Computed values

[DFT (r2SCAN)] ZrTi5C3 [C2/m, #12]: elastic constant C11 = 341 GPa, elastic constant C12 = 89.7 GPa, elastic constant C13 = 137 GPa, elastic constant C22 = 357 GPa, elastic constant C23 = 92.9 GPa, elastic constant C33 = 332 GPa
[DFT (r2SCAN)] rutile tin dioxide [P42/mnm, #136], pair made of a Nb dopant on a Sn site and a N dopant on an O site (Nb_{Sn}–N_{O}): relative energy of the most stable configuration found at 3.61 Å separation (q = 0, closest pair set to zero) = 0.58 eV, relative energy of the most stable configuration found at 3.81 Å separation (q = 0, closest pair set to zero) = 0.46 eV, relative energy of the most stable configuration found at 4.26 Å separation (q = 0, closest pair set to zero) = 0.60 eV, relative energy of the most stable configuration found at 4.67 Å separation (q = 0, closest pair set to zero) = 0.53 eV, relative energy of the most stable configuration found at 4.83 Å separation (q = 0, closest pair set to zero) = 0.60 eV
[DFT (r2SCAN)] Ca4Bi6O13 [Amm2, #38]: n (E ∥ a) = 2.370, refractive index for light polarized along the b axis = 2.160, n_c = 2.163
[DFT (r2SCAN)] substitutional S on the Si site at the MoSi2(001)/Si(110) interface, at a coverage of 1.59 × 10¹⁴ atoms cm⁻² (remark: an idealized interface; this method failed its lab check): Schottky barrier height for electrons = 0.40 eV, p-type SBH = 0.38 eV
[DFT (r2SCAN)] MgZnSeS [P3m1, #156]: computed direct gap E_g^dir = 2.32 eV
[CHGNet 0.3.0 (machine-learned potential)] YNiO3 (yttrium nickelate) [Pnma, #62], (0 0 1) face, 7.7 Å slab: surface formation energy = 0.9 J/m^2
[hybrid DFT (HSE06)] Ba3SrN2F2 [R3m, #160]: computed band gap = 2.1 eV
[r²SCAN, on the structure from r²SCAN+rVV10, of the electrons alone, at long wavelengths] BaB2Se6 [Cmce, #64]: refractive index n (r2SCAN) = 2.433, optical birefringence from the r2SCAN functional = 0.168
[hybrid DFT (HSE06)] Sc3Ir2Mg3 [P-62m, #189]: bulk modulus B_0 = 92 GPa
[DFT (r2SCAN)] HfNi3 [P63/mmc, #194]: R at λ = 450 nm = 60 %, R at λ = 550 nm = 58 %, R at λ = 633 nm = 60 %, R at λ = 650 nm = 60 %
[HSE06+D3] C6H4O4 [P21/c, #14]: computed band gap = 3.8 eV
[DFT (r2SCAN)] K3CaHP2O8 [C2/m, #12]: computed band gap = 5.8 eV
[hybrid DFT (HSE06)] ZrS2Br2, neutral antisite S on the Br sublattice (S_{Br}) in a sheet, supercell of 30 atoms (remark: doubtful): ionization potential = 6.7 eV
[r²SCAN+U] MgCoF6 [R-3]: volume = 11 Å^3/atom
[r²SCAN with HSE06 band edges] wurtz-stannite Cu2MgSiSe4, F dopant on a Se site (F_{Se}), site 4b, x/a = 0.23, y/b = 0.84, z/c = 0.87: trap level E_t − E_v (+/-) = 1.23 eV, trap depth E_c − E_t (+/-) = 0.88 eV
[HSE06+D3] Ba2TiGe2O8 (barium titanium germanate) [Cmm2, #35]: computed band gap = 5.7 eV